| Crystal | Space group | Theory | Real part ε_1 of the complex permittivity for 633 nm light | Imaginary dielectric function ε_2(633 nm) |
|---|---|---|---|---|
| Er2Al3Si2 | C2/m | r²SCAN | 4.8 | 29 |
| rhodarsenide (Rh2As) | - | r²SCAN | 5.2 | 23 |
| RbAu2Pb2 | C2/m | r²SCAN | 1.0 | 17 |
| CaTaIr2 | P4/mmm | r²SCAN | 4.6 | 15 |
| B2 GdRh | - | r²SCAN | -2.6 | 12 |
| MgGaSn2 | P4/mmm | r²SCAN | -39 | 30 |
| BaNi2Si2 | I4/mmm | r²SCAN | -6.9 | 8.8 |
| SrSnP | P4/nmm | r²SCAN+rVV10 | 7.2 | 9.6 |
| Na3Cl | P4/mmm | r²SCAN+rVV10 | -1.7 | 2.8 |
| CaPd3PtB | P6/mmm | r²SCAN | -1.6 | 18 |
| Sc2PdAl | Fm-3m | r²SCAN | 2.7 | 8.7 |
| TiNb2Ir3 | Cmmm | r²SCAN | 16 | 26 |
| Y4AuSeS2 | P2/m | r²SCAN | -1.6 | 9.8 |
| Nb3Au2 | I4/mmm | r²SCAN | 8.7 | 26 |
| La6Au5Zn | Immm | r²SCAN | -5.9 | 18 |
| ScMgRh5P2 | P4/mmm | r²SCAN | -9.7 | 25 |